r²SCAN run on tetragonal AuWZr2 [P4/mmm] finished: unit cell volume = 77.23 Å³, number of atoms in the cell = 4, volume per atom = 19.31 Å³
r²SCAN run on In2AlF6 [C2/m] finished: unit cell volume = 248.6 Å³, number of formula units Z = 2, volume per atom = 13.81 Å³
r²SCAN run on monoclinic CGaSr [C2/m] finished: unit cell volume = 267.2 Å³, number of formula units Z = 4, volume per atom = 22.27 Å³
MACE-MPA-0 (machine-learned potential) run on tetragonal Au3PdTa2 [P4mm] finished: unit cell volume (Z = 1) = 102.5 Å³